Calculated properties

Nb₃TiTe₆ [#182]; r2SCAN+rVV10; theoretical energy band gap 0.00 eV